Computed values

Q: What does r2SCAN give for monoclinic Sr5Al6(40-1) [C2/m, No. 12]?
A: The surface energy is 0.54 J/m2.

Q: What does r2SCAN give for orthorhombic TmPdGa2(001) [Cmcm, No. 63] (terminated by Ga over TmPd)?
A: The surface energy is 1.54 J/m2.